First-principles data

cubic perovskite RbUO3 by PBE0 -> cell volume 80.43 Å³, number of atoms in the cell 5
Au8Zn2Ge [Cm] by r2SCAN -> cell volume V (Z = 2) 382.4 Å³
MnRhIr [P4mm] by r2SCAN -> unit-cell volume 81.96 Å³, number of atoms in the cell 6
Ca-Cu compound CaCu5 [P6/mmm] by r2SCAN -> cell volume 88.44 Å³, number of formula units Z 1